crystal; space group; method; ΔE(VB1–VB2) [eV]
monoclinic C₂₂H₁₆O₂; Pc; r2SCAN+rVV10; 0.24
monoclinic Ru₄H₃BC₁₂O₁₂; Cm; r2SCAN+rVV10; 0.06
monoclinic CsOH·3H₂O; P2₁/c; r2SCAN+rVV10; 0.00
monoclinic FrP₂IO₈; C2/m; r2SCAN; 0.69
Sr4BiO(PO4)3; P21/m; r2SCAN; 0.00
monoclinic Ge₅Si₁₁; Cm; r2SCAN; 0.00
rhombohedral Na₂SrV₂O₇; R32; r2SCAN; 0.00
tetragonal PrPoCl; P4/nmm; r2SCAN+rVV10; 0.00
monoclinic C₇H₅Cl₂NO; Cc; r2SCAN+rVV10; 0.04
C12H28B10Si2; C2/m; r2SCAN+rVV10; 0.00
tetragonal CsTl(SH)₂; I4/m; r2SCAN+rVV10; 0.04
hexagonal Ba₃(BO₃)(PO₄); P6₃mc; r2SCAN; 0.00
rhombohedral FrK₂Cu₃P₂; R3̄m; r2SCAN+rVV10; 0.00
Ba3CaSb2O9; C2/c; r2SCAN; 0.00
orthorhombic CrB₂O₆; Ibam; r2SCAN; 0.07
C36H30As2N2O4Pd; P-1; r2SCAN+rVV10; 0.00